First-principles data

1. Cd8SeTe7 (Pmm2): r²SCAN formation energy per atom -0.58 eV per atom
2. rhombohedral SnSb3 (R-3m): HSE formation energy per atom 0.00 eV per atom
3. triclinic La5GdN6 (P1): r²SCAN formation energy per atom -1.56 eV per atom
4. orthorhombic YSc5In6 (Immm): r²SCAN formation energy per atom -0.56 eV per atom
5. double perovskite Sr2CaWO6 (P21/c): r²SCAN+rVV10 formation energy per atom -3.11 eV per atom
6. orthorhombic Sc2TiO5 (Cmcm): r²SCAN+U formation energy per atom -3.70 eV per atom
7. orthorhombic Ca2NiIrZn (Imm2): r²SCAN formation energy per atom -0.37 eV per atom
8. hexagonal Mg3RhAu2In3 (P-62m): r²SCAN formation energy per atom -0.47 eV per atom
9. NbCoAs (Pnma): r²SCAN formation energy per atom -0.50 eV per atom
10. trigonal In2PTe (P-3m1): r²SCAN+rVV10 formation energy per atom -0.35 eV per atom
11. orthorhombic RbNpNbO6 (Imma): r²SCAN formation energy per atom -2.85 eV per atom
12. hexagonal dicalcium stannide (P63/mmc): r²SCAN formation energy per atom -0.75 eV per atom